Calculated properties

- tetragonal Ca2Ag3Zn5 (P-4m2, No. 115): r2SCAN resistivity times mean free path along worst axis 23.5 ×10⁻¹⁶ Ω m²